Computed values

| formula | symmetry | case | functional | remark | result |
|---|---|---|---|---|---|
| matlockite-type BaClF | P4/nmm | at 600 K | r2SCAN meta-GGA | - | frequency ω at which the normalized cumulative κL reaches 50% 52 cm⁻¹; frequency ω at which the normalized cumulative κL reaches 90% 132 cm⁻¹ |
| R-Nb2O5 | C2/m | electrons | HSE06 + spin-orbit coupling | - | Seebeck coefficient at 900 K and a carrier concentration of 1e+18 cm⁻³ -628 uV/K; Seebeck coefficient at 900 K and a carrier concentration of 1e+19 cm⁻³ -431 uV/K; Seebeck coefficient at 900 K and a carrier concentration of 1e+20 cm⁻³ -243 uV/K; Seebeck coefficient at 900 K and a carrier concentration of 1e+21 cm⁻³ -112 uV/K |
| SnGaBaH | P3m1, trigonal | electron transport | HSE06 + spin-orbit coupling | - | Seebeck coefficient at 900 K and a carrier concentration of 1e+18 cm⁻³ -499 uV/K; Seebeck coefficient at 900 K and a carrier concentration of 1e+19 cm⁻³ -434 uV/K; Seebeck coefficient at 900 K and a carrier concentration of 1e+20 cm⁻³ -249 uV/K; Seebeck coefficient at 900 K and a carrier concentration of 1e+21 cm⁻³ -99 uV/K |
| Rb4K2Be2O5 | C2/m | - | r2SCAN meta-GGA | - | me* 0.43 m_0 |
| GaBeCuSe3 | Cm, monoclinic | - | HSE06 + spin-orbit coupling | - | 900 K thermoelectric power (TEP) without doping -486 uV/K |
| Ga2Pd4Sc3 | C2/m, monoclinic | - | r2SCAN meta-GGA | - | plasma frequency 3.29 eV; root mean square (RMS) electron velocity on the Fermi surface 4.01 ×10⁵ m/s; ρλ 20.0 ×10⁻¹⁶ Ω m²; minimum plasma energy ħω_p 2.43 eV; maximum Drude plasma frequency 4.28 eV; figure of merit ρλ along the optimal transport axis 12.9 ×10⁻¹⁶ Ω m² |
| HgCa3 | Pnma, orthorhombic | - | r2SCAN meta-GGA | - | total DOS at the Fermi energy calculated with SOC 0.90 per eV per atom |
| ordered BeGe0.5Si0.5P2 | I-4, tetragonal | Li_Be center, 2c site (0, 0.5, 0.25) | HSE06 hybrid DFT | - | E(−/0) - E_VBM 0.06 eV; E_CBM - E(−/0) 1.52 eV |
| Y2CoRu3P4 | C222 | - | PET-OMat-S (machine-learned potential) | - | softest optical mode frequency at q = 0 (negative if unstable) 94.80 cm⁻¹ |
| Bi4GeS7 | Cm, monoclinic | - | r2SCAN+rVV10 | - | first-neighbor distance r(Ge–S) 2.55 Å; first-neighbor distance r(Bi–S) 2.68 Å |
| FeLu2KS6 | R-3, rhombohedral | - | HSE06 hybrid DFT | - | volume per atom 25.6 Å³ per atom |
| Hg2Mg4SeTe5 | Cm, monoclinic | - | MACE-MPA-0 (machine-learned potential) | - | formation enthalpy -0.70 eV/atom |
| Ba6Rh5O15 | R32 | - | r2SCAN meta-GGA | - | incompressibility 93 GPa |
| MnZnMg14O16 | P4/mmm, tetragonal | - | r2SCAN meta-GGA | - | average on-site plus induced spin moment μs per Mn 4.95 μB |
| Ti2Be17 | P63/mmc | - | r2SCAN meta-GGA | - | ρλ along the worst axis 22.8 ×10⁻¹⁶ Ω m² |
| Sn2Au8Ge | C2/m, monoclinic | - | r2SCAN meta-GGA | - | R(450 nm) 64 %; R(550 nm) 73 %; R(633 nm) 76 %; R(650 nm) 76 % |
| monolayer BiTeI stacked on monolayer WSi2N4 | - | - | HSE06 with r2SCAN's spin-orbit shift | - | calculated energy gap of WSi2N4 2.73 eV; calculated energy gap of BiTeI 1.17 eV |
| Ti2CeNaO6 | Pmn21, orthorhombic | - | HSE06 hybrid DFT | - | calculated minimum direct band gap 1.93 eV |
| Mo3Sb | Pm-3n, cubic | - | PET-OMat-S (machine-learned potential) | - | aggregate compressional wave velocity VP 5.808 km/s; vt (polycrystal) 3.139 km/s; θD from the mean sound velocity 408.4 K |
| RbBa2USe5 | Immm | - | r2SCAN+rVV10 | - | formation enthalpy -1.85 eV/atom |
| Ga2Mg6O9 | C2/m, monoclinic | spin polarisation off | r2SCAN meta-GGA | - | formation enthalpy -2.71 eV/atom |
| FeTaGe | Pnma, orthorhombic | - | r2SCAN meta-GGA | - | formation enthalpy -0.28 eV/atom |
| Al2CS | I-42d, tetragonal | hole carriers | HSE06 + spin-orbit coupling | - | Seebeck coefficient at 600 K and a carrier concentration of 1e+18 cm⁻³ 729 uV/K; Seebeck coefficient at 600 K and a carrier concentration of 1e+19 cm⁻³ 531 uV/K; Seebeck coefficient at 600 K and a carrier concentration of 1e+20 cm⁻³ 336 uV/K; Seebeck coefficient at 600 K and a carrier concentration of 1e+21 cm⁻³ 163 uV/K |
| CoTaSi | F-43m, cubic | same cell size and shape as WCoSi | r2SCAN+rVV10 | - | largest single-site spin moment (m_max) 0.000 μB |
| Ca2SnBiN | P4/mmm | - | r2SCAN meta-GGA | - | Vzz(Bi) -52.6 ×10²¹ V/m²; EFG asymmetry parameter η at the Bi site 0.00; magnitude of the Bi quadrupole coupling constant 537 MHz; highest nuclear quadrupole resonance frequency of bismuth 89.5 MHz; Vzz(N) 6.78 ×10²¹ V/m²; EFG asymmetry parameter η at the N site 0.00 |
| InCu2Bi | Pmmn | - | r2SCAN meta-GGA | - | electronic density of states near the Fermi level (within about 0.2 eV) 0.337 states/eV per atom |
| In6N2P3Sb | Pm, monoclinic | +1% equibiaxial strain in (010) | PET-OMat-S (machine-learned potential) | - | E(ε) − E(0) 1.825 meV atom⁻¹; average of the two in-plane principal stresses (tension taken as positive) 1.202 GPa |
| Ba2BiTaO6 | C2/m | (111) surface, ending in O over O and O | r2SCAN meta-GGA | - | γ_surf 0.61 J/m2 |
| Cu3PdCa4 | Pmm2, orthorhombic | - | r2SCAN meta-GGA | - | hyperbolic bandwidth 0.00 eV; average interband dielectric loss factor ε″ over the 800–2500 nm band 26 |
| PtMgBi2O6 | P21/c, monoclinic | T/K = 600 | r2SCAN meta-GGA | - | intragrain lattice thermal conductivity along a for a grain size of 100 nm 2.3 W/m-K; κL along b in a single 100 nm grain 1.6 W/m-K; lattice contribution to the thermal conductivity along c within one grain of size 100 nm 2.0 W/m-K |
| ordered Hg0.25Mg0.75Se0.75Te0.25 | P3m1, trigonal | +1.2% equibiaxial strain in (11-20) | DFT (PBEsol) | - | softest optical mode frequency at q = 0 (negative if unstable) 22.92 cm⁻¹ |
| Mn2Ag3 | I4/mmm | - | r2SCAN meta-GGA | not the ground state | net magnetic moment μ 1.73 μB per atom |